Al2GaPO7 (space group Cm); HSE; calculated band gap 6.65 eV
Li6Si2O7 (space group P-421m); r²SCAN; percent change of axes for 1 percent of volume (a) 0.26; percent change of axes for 1 percent of volume (c) 0.48
elpasolite-type AgKCs₂F₆; r²SCAN; bulk over shear modulus 2.10; longitudinal sound speed 3.68 km/s; transverse sound speed 1.98 km/s; mean sound speed 2.22 km/s; Debye temperature 245 K; minimum lattice thermal conductivity 0.59 W/(m K)
PbAgSbTe₃ (space group Imm2, No. 44); r²SCAN+rVV10; calculated band gap 0.00 eV
Pd₇Ca₃B₂ (space group R3̄m, No. 166); r²SCAN; electrons per atom (filled shells, Pd 4d) 9.3; band centre from the Fermi level (filled shells, Pd 4d) -3.40 eV; electrons per atom (filled shells, B 2p) 2.4; band centre from the Fermi level (filled shells, B 2p) -4.61 eV
ReRh₃As₄ (space group Pm, No. 6); HSE; density of states within about 0.2 eV of the Fermi level 0.391 states/eV per atom
Cr3MoSe8 (space group Pm); r²SCAN+rVV10; log moment slope with log volume 0.65; hydrostatic bulk modulus 32.8 GPa
SrAgSe₂O₆ (space group C2/c, No. 15); HSE; sizes of the largest moments within atomic spheres (Ag) 0.49 μB; sizes of the largest moments within atomic spheres (O) 0.11 μB
CdCl2-type MnCl₂; revPBE; spin moment of Mn 4.41 μB
MgCa₂O₃ (space group P3̄m1, No. 164), Li on the Ca site, in the growth that favours it most; r²SCAN with HSE06 band edges (remark: further charges may be stable); formation energy with Fermi level in mid gap -0.68 eV
SnNi₅ (space group Cmmm, No. 65); HSE; lowest optical phonon at the zone centre (negative if imaginary) 139.4 cm⁻¹
Al₂Ag₄La₃ (space group C2/m, No. 12); r²SCAN; elastic constant (C46) -11.1 GPa
La2O (space group P4/mmm); r²SCAN; density of states within about 0.2 eV of the Fermi level 0.923 states/eV per atom; mean Fermi velocity 4.170 10⁵ m/s; Drude plasma energy (mean over directions) 5.277 eV; Drude plasma energy (in the basal plane) 5.183 eV; Drude plasma energy (along c) 5.460 eV; resistivity times mean free path, ρλ (mean over directions) 9.380 10⁻¹⁶ Ω m²
ZnNi₁₂As₃ (space group P4/mmm, No. 123); r²SCAN; mean Bader basin volume (Ni) 10.5 Å³; mean Bader basin volume (Zn) 10.5 Å³; mean Bader basin volume (As) 13.9 Å³
MgLuY (space group I4mm); BEEF-vdW (remark: doubtful: the average over energy may be far from the value at the Fermi level itself, and can even change the other way); density of states within about 0.2 eV of the Fermi level 1.581 states/eV per atom
NaOsAsO6 (space group C2); r²SCAN shifted to the HSE06 gap; refractive index at 589 nm (along b) 2.15; refractive index at 589 nm (at 26° from c) 2.45; refractive index at 589 nm (at 52° from a) 2.14
SnGe (space group Amm2, No. 38), -1% uniaxial strain along [100]; LDA; volume 22.0 Å³ per atom
amorphous Ge/Si-doped ZnO (13 cation % Ge and 10 cation % Si); r²SCAN+rVV10 (remark: a learned potential made the glass; this method failed its lab check; its conductivities tend to be low); Allen-Feldman thermal conductivity at 300 K 0.713 W/(m K); thermal diffusivity at 300 K 0.271 mm²/s
Al4N3As (space group Pmm2); GGA-PBEsol; lowest optical phonon at the zone centre (negative if imaginary) 126.2 cm⁻¹
antifluorite Ca₂Si, carriers: holes; HSE06 with spin-orbit coupling where it matters, averaged at 300 K, over all directions; mean hole mass in HSE06 2.55 mₑ
DyNaSe₂ (space group R3̄m, No. 166), holes; HSE; highest power factor over relaxation time (with a coefficient of at least 100 microvolt per K, 300 K) 13 ×10¹⁰ W/(m K² s)
Zr₂Sc (space group P6/mmm, No. 191), spin-orbit: if heavy; r²SCAN with the coupling to phonons; Sommerfeld coefficient γ in r2SCAN, with any correction for spin-orbit coupling 15.02 mJ/(mol K²)
SnInAg₂Se₄ (space group Pmn2₁, No. 31); r²SCAN+rVV10; states at Fermi level with spin-orbit coupling 0.20 per eV per atom
Cs2SrPbCl6 (space group Fm-3m); r²SCAN+SOC; r2SCAN gap with the coupling 3.97 eV
beta-Be₃N₂, -1.2% biaxial strain in the (0001) plane; GGA-PBEsol; energy relative to the unstrained cell 3.679 meV/atom; mean in-plane stress, positive in tension -7.440 GPa
TiMn₂Te₄ (space group C2/m, No. 12); r²SCAN+SOC; orbital moments (spins along [0.41 0 1], Ti) -0.023 μB
alpha-ZnCl₂; r²SCAN+rVV10; shear modulus 9.4 GPa; Young's modulus 23.8 GPa; Poisson ratio 0.26; density 3.14 g/cm³; hydrostatic bulk modulus 15.5 GPa; universal anisotropy index 1.8 [expt.: density 2.91 g/cm³ (α); ZnCl2 (distorted CdI2 type): bulk modulus 45 GPa (high-pressure form)]
SrIn2Se2S2 (space group Cccm); r²SCAN+rVV10; formation energy -1.24 eV per atom
ZnSc₃O (space group Pm3̄m, No. 221); HSEsol; density of states within about 0.4 eV of the Fermi level 0.339 states/eV per atom
C15H13Br2MnN3 (space group P-1); r²SCAN+rVV10; bulk modulus 13 GPa
ZnCaKF₆ (space group Imma, No. 74); r²SCAN; hole mass (along b) 1.4 m_e; hole mass (along c) 7.4 m_e; hole mass (along a) 11 m_e
Al₅N₂P₃ (space group Imm2, No. 44); HSE; mean electron effective mass 0.40 electron masses